| crystal | symmetry | functional | volume of the conventional unit cell (10 atoms) [Å³] | volume per atom [Å³] |
|---|---|---|---|---|
| In3Au3N2Sb2 | P4mm, tetragonal | DFT-PBE | 216.4 | 21.64 |